DFT results

V4AlSiC2 (P-6m2)
functional: r²SCAN
real part of the relative permittivity at 633 nm: 4.1
imaginary dielectric function ε2(633 nm): 18